r2SCAN+rVV10 run on W3Te2S4 in P3m1 finished: tungsten 5d occupation number per atom = 5.0, W 5d-band center vs. VBM (occupied states) = -3.93 eV, tellurium 5s occupation number per atom = 1.8, Te 5s-band center vs. VBM (occupied states) = -11.62 eV, tellurium 5p occupation number per atom = 4.1, Te 5p-band center vs. VBM (occupied states) = -3.67 eV
r2SCAN+rVV10 run on La6Co2Pd in P-31m (remark: metallic, and in good metals electrons carry most of the heat) finished: Pugh's ratio B/G = 3.07, speed of sound (longitudinal) = 2.13 km/s, transverse wave speed cT = 1.01 km/s, Debye sound velocity vD = 1.14 km/s, characteristic Debye temperature Θ = 107 K, κ_min = 0.23 W m-1 K-1